DFT results

formula & symmetry & method & B$_0$ [GPa] \\
\hline
AgMn$_4$S$_8$ & F-43m & r²SCAN & 62 \\